Simulation summary

r²SCAN+rVV10 gives the I4/mmm La₂BiO₂(101)/P4/nmm LaOF(101) interface (remark: this method failed a lab check: work of separation) an ideal work of separation of 0.92 J/m². r2SCAN gives Cu3 Ga3 Pd1 (space group P6₃/m) a volume-normalized absorption cross section of a small nanosphere in water (400–700 nm) of 14 μm²/μm³ and a volume-normalized absorption cross section of a small nanosphere in water (700–1350 nm) of 5.0 μm²/μm³. r2SCAN predicts that Ba3Zn4Ga2 (space group C2/m) has a shortest Zn–Ga distance of 2.56 angstrom and a shortest Ba–Zn distance of 3.34 angstrom. HSE06 gives P on Si's site next to Ti on Hf's site in HfSiO4 (space group I41/amd) (remark: P_Si–Ti_Hf(-5) may not be converged) a net spin moment at charge -5 of 2 μ_B. r2SCAN predicts that Al1 B1 Co1 (space group Pmmm) has an average volume per atom of 9.6 A^3/atom. r²SCAN+rVV10, with independent particles predicts that NdGaSb2 (space group I-42d) has a k_film(193 nm) of 2.35 and a refractive index n of the film at 193 nm of 0.94. PBE0 predicts that F3 P1 (space group Pnma) has a computed band gap of 8.06 eV. r²SCAN with spin–orbit coupling predicts that electrons in Cd1 Cu2 S3 Se1 Si1 (space group Cm) has a 600 K Seebeck coefficient when doped to 1e+18 carriers per cubic centimeter of -379 μV K⁻¹, a 600 K Seebeck coefficient when doped to 1e+19 carriers per cubic centimeter of -192 μV K⁻¹ and a 600 K Seebeck coefficient when doped to 1e+20 carriers per cubic centimeter of -66 μV K⁻¹.